Calculated properties

r²SCAN run on HfTiInAl [#99] finished: formation energy relative to the convex hull = 38 meV per atom, cohesive energy Ec = 4.59 eV atom⁻¹, density of states at the Fermi level = 0.71 per eV per atom, band-structure Sommerfeld coefficient γ_band = 6.64 mJ/(mol K²), D_calc = 8.15 g/cc, formation energy with SOC = -0.337 eV atom⁻¹
r2SCAN+rVV10 run on Ta2PtSe7 [C2/m] finished: formation energy relative to the convex hull = 4 meV per atom, cohesive energy Ec = 4.89 eV atom⁻¹, density of states at the Fermi level = 0.10 per eV per atom, band-structure Sommerfeld coefficient γ_band = 2.4 mJ/(mol K²), D_calc = 8.23 g/cc, formation energy with SOC = -0.712 eV atom⁻¹
r2SCAN+rVV10, harmonic, at constant volume run on Al2BiSb [#115] finished: molar heat capacity at constant volume at 298 K (harmonic, r²SCAN) = 91.6 J/(mol K)
r²SCAN run on La5Ni2Ga3 [#63] finished: formation energy relative to the convex hull = 0.0 meV per atom, cohesive energy Ec = 4.28 eV atom⁻¹, density of states at the Fermi level = 0.85 per eV per atom, band-structure Sommerfeld coefficient γ_band = 20.1 mJ/(mol K²), D_calc = 6.81 g/cc
r2SCAN+DMFT at 600 K with a fixed double counting run on NbV3Mn6 [#123], double counting: fixed, bands: r2scan, kelvin: 600 finished: magnetic-ion character at the poorer band edge in DMFT, set to 0 if gapless or if a wide band determines the gap = 0.00 %, electronic heat capacity coefficient by DMFT = 37 mJ/(mol K²)
r2SCAN+rVV10 run on La5P4S [#139] finished: formation energy relative to the convex hull = 14 meV per atom, cohesive energy Ec = 5.82 eV atom⁻¹, density of states at the Fermi level = 0.21 per eV per atom, band-structure Sommerfeld coefficient γ_band = 4.9 mJ/(mol K²), D_calc = 5.20 g/cc
r2SCAN, quasi-harmonic to first order, at constant pressure, with the electrons' part, if any run on elpasolite Rb2NaGaF6 finished: heat capacity at constant pressure at 300 K (r2SCAN) = 229 J/(mol K)
r²SCAN run on doubly substituted Cu9Ga4 (Cu → Ni at 11 of 36 Cu sites, Ga → Pb at 6 of 16 Ga sites) (remark: it fails the test of stability) finished: volume change on formation from the elements = -10.9 %, formation energy relative to the pure elements = -0.0418 eV/atom, ΔE vs. competing phases = 0.11 eV/atom
r²SCAN run on Sc2Ni2Zn [#71] finished: formation energy relative to the convex hull = 0.0 meV per atom, cohesive energy Ec = 4.26 eV atom⁻¹, density of states at the Fermi level = 0.59 per eV per atom, band-structure Sommerfeld coefficient γ_band = 7.00 mJ/(mol K²), D_calc = 5.79 g/cc
r²SCAN run on Al2TiO5 [#36] finished: 50 K vibrational entropy = 3.2 J/(mol K), 100 K vibrational entropy = 16.8 J/(mol K), 200 K vibrational entropy = 61.6 J/(mol K), 298 K vibrational entropy = 108.0 J/(mol K), 600 K vibrational entropy = 220.0 J/(mol K), 1000 K vibrational entropy = 315.2 J/(mol K) [observed: Al2TiO5 (Cmcm): standard entropy = 109.62 J/(mol K) (298 K)]
PBEsol run on TiVC2 [#187] finished: entropy at 298.15 K = 51.76 J/(mol K)
r2SCAN+rVV10 run on S0.5Ge0.37Se0.13 glass (remark: a learned potential made the glass) finished: vibrational entropy at 300 K = 3.93 k_B per atom, ZPE = 38.5 meV per atom